DFT results

r2SCAN+rVV10 gives OsK2O4 (Amm2) a cell volume V (28 atoms) of 435.4 Å³.

r2SCAN meta-GGA predicts that ZnMgSi2P4 (I-4) has a conventional cell volume of 317.9 Å³ and a number of atoms in the cell of 16.

MACE-MPA-0 (machine-learned potential) gives Li6TeO6 (R-3) a unit-cell volume (hexagonal axes) of 360.0 Å³ and a number of formula units Z of 3.

r2SCAN+rVV10 gives Ni2PdIrGe2 (P4mm) a cell volume (Z = 1) of 78.63 Å³.

MACE-MPA-0 (machine-learned potential) gives InTi4As3 (P63/mmc) a volume of the unit cell (16 atoms) of 288.9 Å³.

r2SCAN meta-GGA gives Sc6N5 (C2/m) a unit-cell volume (22 atoms) of 276.1 Å³ and a volume per atom of 12.55 Å³.

DFT (PBE) predicts that K (Im-3m) has a volume of the conventional unit cell (2 atoms) of 151.6 Å³ and a volume per atom of 75.80 Å³.

HSE06 hybrid DFT predicts that hexagonal SnMn3 has a unit cell volume of 147.1 Å³ and a number of atoms in the cell of 8.

r2SCAN meta-GGA predicts that Ni2MgLa2 (P4/mbm) has a volume of the unit cell (10 atoms) of 226.6 Å³.

r2SCAN meta-GGA predicts that SnCa3S4 (Pm-3m) has a cell volume of 187.8 Å³ and a number of formula units Z of 1.

r2SCAN meta-GGA predicts that AlSiP3 (Pnma) has a volume of the unit cell of 355.8 Å³ and a number of atoms in the cell of 20.

HSE06 hybrid DFT gives NbRh3Al2 (P4/mmm) a unit cell volume of 83.09 Å³ and a number of formula units Z of 1.

HSE06 hybrid DFT gives Mg4Te3S (Pmm2) a cell volume V of 244.9 Å³, a number of atoms in the cell of 8 and a volume per atom of 30.61 Å³.

PET-OMAD-S (machine-learned potential) gives InAlAsSb (P3m1) a conventional cell volume of 114.4 Å³ and a number of atoms in the cell of 4.

rMS-RPBEl gives PdTi4 (I4/mmm) a unit cell volume of 166.5 Å³ and a number of formula units Z of 2.

DFT-LDA gives CsCl-type AuCs (Pm-3m) a unit-cell volume of 66.85 Å³ and a number of formula units Z of 1.

r2SCAN meta-GGA predicts that Al2Zr4C5 (P-3m1) has a cell volume V of 138.3 Å³ and a number of formula units Z of 1.

PET-MAD-S 1.6 (machine-learned potential) predicts that Zn2BaSiGe (Imm2) has a cell volume (10 atoms) of 211.2 Å³ and a volume per atom of 21.12 Å³.

PET-OMAD-S (machine-learned potential) gives In3B3P4As2 (Cm) a volume of the unit cell (24 atoms) of 449.3 Å³.

r2SCAN meta-GGA gives CeFe3B2 (P6/mmm) (remark: doubtful: it relaxed to a cell whose proportions differ from the given one's by over 8%) a unit cell volume of 68.96 Å³ and a number of formula units Z of 1.

PBE+D3(BJ) gives GaInSeTe (P-6m2) a unit cell volume of 237.9 Å³, a number of formula units Z of 2 and a volume per atom of 29.74 Å³.

r2SCAN meta-GGA gives Au3CuCa3 (C2/m) a volume of the conventional unit cell (28 atoms) of 651.6 Å³ and a volume per atom of 23.27 Å³.

PET-MAD-S 1.6 (machine-learned potential) predicts that MgFr2F4 (I4/mmm) has a volume of the unit cell (Z = 2) of 288.8 Å³.

r2SCAN meta-GGA gives Ag13Ni48Ge17 (P3) a volume of the conventional unit cell (Z = 1) of 962.5 Å³.

r2SCAN meta-GGA predicts that GaScN2 (C2/m) has a conventional cell volume (16 atoms) of 167.3 Å³ and a volume per atom of 10.46 Å³.

r2SCAN+rVV10 predicts that Na2PuBr2Cl4 (C2/m) has a unit cell volume of 513.7 Å³ and a number of atoms in the cell of 18.

r2SCAN meta-GGA predicts that GaCsTe2 (C2/c) has a unit-cell volume of 672.6 Å³ and a number of formula units Z of 4.

r2SCAN meta-GGA predicts that Na5AgAs2S8 (Pm) has a unit-cell volume of 411.7 Å³, a number of atoms in the cell of 16 and a volume per atom of 25.73 Å³.

HISS+SOC gives In4S4TeSe (C2/m) a conventional cell volume (20 atoms) of 510.3 Å³.

r2SCAN meta-GGA gives CsKNb2O6 (R3m) a unit cell volume (hexagonal axes, 30 atoms) of 423.9 Å³ and a volume per atom of 14.13 Å³.

DFT (PBEsol) gives Sn2Pb3S3Se2 (Cm) a cell volume V of 518.1 Å³ and a number of formula units Z of 2.

PET-MAD-S 1.6 (machine-learned potential) predicts that GaPdSrBa (R3m) has a conventional cell volume (hexagonal axes, Z = 3) of 428.5 Å³.